We ran AM05 on trigonal Se and found that its unit cell volume is 79.13 Å³ and its number of atoms in the cell is 3.
When LiY3Zn4 in Im-3m is calculated with DFT (r2SCAN), the unit cell volume (Z = 2) is 344.3 Å³.
When Cs2MgH4 in I4/mmm is calculated with r2SCAN+rVV10, the unit cell volume (Z = 2) is 264.2 Å³ and the volume per atom is 18.87 Å³.
We ran OFR2 on MgPd2Zn3 in P6/mmm and found that its unit cell volume (6 atoms) is 94.34 Å³.
We ran hybrid DFT (HSE06) on Sr3Al2As4 in C2/c and found that its unit cell volume is 970.4 Å³ and its number of formula units Z is 4.
We ran DFT (r2SCAN) on NiPdSi2 in Pmc2_1 and found that its unit cell volume is 106.7 Å³, its number of formula units Z is 2 and its volume per atom is 13.33 Å³.
When Ba4Ta2O9 in P63/m is calculated with DFT (r2SCAN), the unit cell volume (Z = 2) is 531.9 Å³.
We ran DFT (r2SCAN) on InAlP2 in I-42d and found that its unit cell volume is 366.7 Å³ and its number of atoms in the cell is 16.
When Ba2Ti6O13 in C2/m is calculated with DFT (r2SCAN), the unit cell volume (Z = 2) is 533.8 Å³ and the volume per atom is 12.71 Å³.
We ran DFT (r2SCAN) on K2Be2Si3O9 in P2_1/c and found that its unit cell volume (Z = 4) is 818.6 Å³.
We ran r2SCAN+D4 on LiBrO4·3H2O in P6_3mc and found that its unit cell volume (Z = 2) is 278.4 Å³ and its volume per atom is 9.280 Å³.
We ran DFT (r2SCAN) on Cu2Au5Zn2 in C2/m and found that its unit cell volume (Z = 2) is 286.0 Å³.
When Ni2SbTe2 in P6_3/mmc is calculated with r2SCAN+rVV10, the unit cell volume (Z = 2) is 208.9 Å³.
We ran hybrid DFT (HSE06) on TiPtAu in P4/nmm and found that its unit cell volume is 96.37 Å³, its number of atoms in the cell is 6 and its volume per atom is 16.06 Å³.
We ran DFT (r2SCAN) on CaMo6S8 in R-3 and found that its unit cell volume (hexagonal axes) is 839.2 Å³ and its number of formula units Z is 3.
We ran DFT (LDA) on CsGaCdCl6 in P312 and found that its unit cell volume is 258.8 Å³ and its number of formula units Z is 1.
When GaAl4As2Sb3 in Cm is calculated with DFT-PBEsol, the unit cell volume (20 atoms) is 530.8 Å³.
We ran DFT-PBEsol on Nb2Ni9Zn in P-3m1 and found that its unit cell volume is 138.8 Å³ and its number of formula units Z is 1.
We ran DFT (r2SCAN) on Y3Bi2Cu4O6 in P-3m1 and found that its unit cell volume is 258.0 Å³ and its number of formula units Z is 1.
We ran r2SCAN+rVV10 on TaAlRu2 in P4/mmm and found that its unit cell volume (4 atoms) is 58.00 Å³ and its volume per atom is 14.50 Å³.
We ran DFT (r2SCAN) on Sr2IrO4 in I41/acd and found that its unit cell volume is 777.3 Å³, its number of formula units Z is 8 and its volume per atom is 13.88 Å³.
When Cu3CdTc4O12 in Im-3 is calculated with r2SCAN+U, the unit cell volume (40 atoms) is 421.2 Å³.
We ran DFT-PBE on CuAu-ordered AlGaAs2 in P-4m2 and found that its unit cell volume is 94.60 Å³, its number of formula units Z is 1 and its volume per atom is 23.65 Å³.
We ran DFT-PBEsol on CoNiGeSi in P4mm and found that its unit cell volume (Z = 1) is 47.57 Å³.